Computed values

We ran DFT-r2SCAN on NbV5Mn6 (space group Cmmm) and found that its resistivity times mean free path along worst axis is 12.1 ×10⁻¹⁶ Ω m² and its spin polarisation of current is 25 %. When YAgIn2 (space group I4/mmm) is calculated with DFT-r2SCAN, the states at the Fermi level per eV per atom of its element (Y 4d) is 0.47, the states at the Fermi level per eV per atom of its element (Ag 4d) is 0.040, the states at the Fermi level per eV per atom of its element (In 5s) is 0.068 and the states at the Fermi level per eV per atom of its element (In 5p) is 0.25. We ran rVV10 on Pb2In2STe4 (space group R3m) (on the lattice of Pb2Bi2STe4) and found that its lowest optical phonon at the zone centre (negative if imaginary) is -31.42 cm⁻¹. When Fr2NiVS4 (space group Fddd) is calculated with r²SCAN+rVV10, the energy above hull is 0.0 meV/atom, the density is 4.84 g/cm³ and the formation energy with spin-orbit coupling is -1.200 eV/atom. We ran r²SCAN+rVV10 on (H3O)Cd(HCl)BrClF (space group C2/m) and found that its shear modulus is 8 GPa and its Young's modulus is 21 GPa. We ran DFT-r2SCAN on TlAlSiO4 (space group R3c) (temperature: 300) and found that its lattice thermal conductivity along c at 300 K by the Boltzmann equation in r2SCAN is 1.90 W/(m K). We ran DFT-r2SCAN on Li4Gd3Pb4 (space group Immm) and found that its sizes of spin moments (with spin-orbit coupling, Gd) is 7.16 μB. When C17H20AlNS (space group P-1) is calculated with DFT-HSE06, the calculated least direct gap is 3.56 eV and the calculated band gap with spin-orbit coupling is 3.53 eV.